First-principles data

* triclinic K₂CaPu₃O₁₂ [P1̄]: r2SCAN+U average Bader volume of K 21.3 Å3, average Bader volume of Ca 12.1 Å3, average Bader volume of Pu 13.7 Å3, average Bader volume of O 15.7 Å3
* (100) BaSi2-type BaGe₂ surface, terminated by Ba over Ge, from the bulk band edges: r²SCAN surface electron affinity χ 1.97 eV
* Ti6Pt7Al16 [Fm-3m]: r²SCAN ε2 at 0.5 eV excluding the intraband (Drude) term 34, ε2 at 0.75 eV excluding the intraband (Drude) term 32, ε2 at 1 eV excluding the intraband (Drude) term 26, ε2 at 1.25 eV excluding the intraband (Drude) term 25, ε2 at 1.5 eV excluding the intraband (Drude) term 22, ε2 at 2 eV excluding the intraband (Drude) term 26
* film of P6₃/mmc Re(101̄0) on P4₂/mnm GeO₂(100): r2SCAN+rVV10 closest atomic contact across the interface 2.03 angstrom, interface dipole -0.743 eV
* rhombohedral Al₂CO [R3̄m]: B3LYP calculated minimum direct band gap 2.280 eV
* HgZnS2 [Pmn21], Li on Zn's site: DD-RSH-CAM (remark: further charges may be stable) transition level ε(-1/+2) measured from the VBM 0.09 eV, transition level ε(-1/+2) measured down from the CBM 1.80 eV
* triclinic KZnB₃O₆ [P1̄]: r²SCAN ⟨q_Bader⟩(K) 0.88 e, ⟨q_Bader⟩(Zn) 1.38 e, ⟨q_Bader⟩(B) 2.42 e, ⟨q_Bader⟩(O) -1.59 e
* monoclinic Lu₂WO₆ [P2/c]: r²SCAN formation enthalpy -3.28 eV/atom
* tetragonal CaRuNiGa₂ [I4̄m2]: r²SCAN (remark: doubtful) intraband plasma energy for polarisation parallel to the c axis 1.043 eV, bulk resistivity × MFP, c direction 159.9 10⁻¹⁶ Ω m²
* I4̄2d CuAlTe₂(110)/Fd3̄m C(110) heterostructure: r2SCAN+rVV10 with HSE06 band edges valence-band offset (film minus the substrate) 0.522 eV, conduction-band offset (film minus the substrate) -2.67 eV
* a-Ga₀.₅Si₀.₅O₁.₂₇N₀.₃₂ deposited on 4H-SiC: dielectric-dependent PBE0 (remark: a learned potential made the glass) calculated Eg (insulator) 5.476 eV
* orthorhombic Tm₄AsS₃ [Cmmm]: r2SCAN+rVV10 theoretical density 8.57 g/cm^3, decomposition energy ΔEd (compound minus competing phases) 1 meV atom⁻¹, electronic density of states at the Fermi level N(EF) 0.37 per eV per atom